DFT results

Crystal & Symmetry & Case & Theory & Remark & Result \\
\hline
beta-MgCl$_2$ & P-3m1 & - & r2SCAN+rVV10 & - & m$_h$ (∥ ab) 5.2 mₑ; hole effective mass along the c axis 0.65 mₑ \\
Bi$_2$SeS$_2$ & Immm & electrons in the conduction band & r2SCAN + spin-orbit coupling & The undoped crystal's own electrons and holes change the coefficient by 10 μV/K or more up to 10¹⁹ per cm³ at 600 K and up to 10¹⁹ at 900 K, and the second set's often at heavier doping and lower temperature too. Those values hang on the gap, and on giving electrons and holes the same relaxation time. r2SCAN usually makes a gap too narrow. HSE06 gives these bands a gap of 0.41 eV & maximum power factor divided by relaxation time at 300 K 9.4 ×10¹⁰ W/(m K² s); maximum power factor divided by relaxation time at 600 K 25 ×10¹⁰ W/(m K² s); maximum power factor divided by relaxation time at 900 K 45 ×10¹⁰ W/(m K² s) \\
LaNiIr & P-6m2 & - & r2SCAN & - & electron occupation of the 5d subshell per lanthanum atom 2.1; DOS-weighted average of E − E$_F$ over occupied La 5d states -2.54 eV; electron occupation of the 4f subshell per lanthanum atom 0.2; DOS-weighted average of E − E$_F$ over occupied La 4f states -1.62 eV; electron occupation of the 3d subshell per nickel atom 8.8; DOS-weighted average of E − E$_F$ over occupied Ni 3d states -1.74 eV \\
Na2UF8 & I4/mmm & - & r2SCAN & - & E$_f$ -3.35 eV atom⁻¹ \\